Calculated properties

V2Ni3Pd in Pmm2 | DFT-r2SCAN | resistivity times mean free path along worst axis: 29.4 ×10⁻¹⁶ Ω m² | spin polarisation of current: 2 %
Ta4NiGe in I422 | DFT-r2SCAN | resistivity times mean free path along worst axis: 38.5 ×10⁻¹⁶ Ω m²
MnNb3S6 in No. 182 | DFT-r2SCAN | resistivity times mean free path along worst axis: 133 ×10⁻¹⁶ Ω m² | spin polarisation of current: 39 %
HoCuAs2 in P4/nmm | DFT-r2SCAN | resistivity times mean free path along worst axis: 281 ×10⁻¹⁶ Ω m²
Zr3InN in No. 127 | DFT-r2SCAN | resistivity times mean free path along worst axis: 30.6 ×10⁻¹⁶ Ω m²
Zr2Rh2Al in Immm | DFT-r2SCAN | resistivity times mean free path along worst axis: 20.0 ×10⁻¹⁶ Ω m²
AgMnSeF2 in P4/mmm | DFT-r2SCAN | resistivity times mean free path along worst axis: 40.1 ×10⁻¹⁶ Ω m² | spin polarisation of current: 35 %
Ag2GaAl3 in No. 11 | DFT-r2SCAN | resistivity times mean free path along worst axis: 21.6 ×10⁻¹⁶ Ω m²
Ba7Al(BO3)6 in No. 148 | DFT-r2SCAN | resistivity times mean free path along worst axis: 172 ×10⁻¹⁶ Ω m² | spin polarisation of current: -100 %
TbZnSn2 in P4/nmm | DFT-r2SCAN | resistivity times mean free path along worst axis: 24.5 ×10⁻¹⁶ Ω m²
Sn3Ge2Te6 in R-3m | r2SCAN+rVV10 | resistivity times mean free path along worst axis: 48.5 ×10⁻¹⁶ Ω m²
Ca2CoRu3Ge4 in P-4m2 | DFT-r2SCAN | resistivity times mean free path along worst axis: 27.3 ×10⁻¹⁶ Ω m²
PbFe2PaO8 in No. 119 | r2SCAN+U | resistivity times mean free path along worst axis: 102 ×10⁻¹⁶ Ω m² | spin polarisation of current: -33 %
Ti6Co5Pt in No. 71 | DFT-r2SCAN | resistivity times mean free path along worst axis: 15.3 ×10⁻¹⁶ Ω m² | spin polarisation of current: 32 %
NiIrVS4 in No. 74 | DFT-r2SCAN | resistivity times mean free path along worst axis: 30.7 ×10⁻¹⁶ Ω m² | spin polarisation of current: 28 %
FePd4Zn3 in No. 123 | DFT-r2SCAN | resistivity times mean free path along worst axis: 16.3 ×10⁻¹⁶ Ω m²
CaAg5Sn2 in No. 71 | DFT-r2SCAN | resistivity times mean free path along worst axis: 16.8 ×10⁻¹⁶ Ω m²
HfNb2Zn6 in No. 166 | DFT-r2SCAN | resistivity times mean free path along worst axis: 35.2 ×10⁻¹⁶ Ω m²
Ca2Ni2Ge in No. 15 | DFT-r2SCAN | resistivity times mean free path along worst axis: 40.9 ×10⁻¹⁶ Ω m²
TiV2Ir9 in No. 123 | DFT-r2SCAN | resistivity times mean free path along worst axis: 18.4 ×10⁻¹⁶ Ω m²
Y8Ga3Te4Se in No. 166 | r2SCAN+rVV10 | resistivity times mean free path along worst axis: 62.4 ×10⁻¹⁶ Ω m²
BaSrSnGe in Amm2 | DFT-r2SCAN | resistivity times mean free path along worst axis: 87.8 ×10⁻¹⁶ Ω m²
La6Sn2SbSe3 in No. 12 | r2SCAN+rVV10 | resistivity times mean free path along worst axis: 59.8 ×10⁻¹⁶ Ω m²
CrRhIr in No. 107 | DFT-r2SCAN | resistivity times mean free path along worst axis: 16.3 ×10⁻¹⁶ Ω m²
Ba3CaSb2O6 in P-3m1 | DFT-r2SCAN | resistivity times mean free path along worst axis: 291 ×10⁻¹⁶ Ω m²
WMn3Pt12 in No. 123 | DFT-r2SCAN | resistivity times mean free path along worst axis: 24.6 ×10⁻¹⁶ Ω m² | spin polarisation of current: 10 %
Rb3K2BaBr6 in No. 12 | r2SCAN+rVV10 | resistivity times mean free path along worst axis: 121 ×10⁻¹⁶ Ω m²
La3Zn2Ga in No. 123 | DFT-r2SCAN | resistivity times mean free path along worst axis: 16.8 ×10⁻¹⁶ Ω m² | spin polarisation of current: -6 %
CaLa2Rh9 in No. 166 | DFT-r2SCAN | resistivity times mean free path along worst axis: 16.6 ×10⁻¹⁶ Ω m²
MnRh3Pt in No. 11 | DFT-r2SCAN | resistivity times mean free path along worst axis: 16.9 ×10⁻¹⁶ Ω m²
Mg2Rh in No. 139 | DFT-r2SCAN | resistivity times mean free path along worst axis: 15.0 ×10⁻¹⁶ Ω m²
Nd2AuP3 in No. 62 | DFT-r2SCAN | resistivity times mean free path along worst axis: 275 ×10⁻¹⁶ Ω m²